Simulation summary

r²SCAN, at 300 K with vibrations run on cubic perovskite strontium germanate finished: cell volume (Z = 1) = 55.85 Å³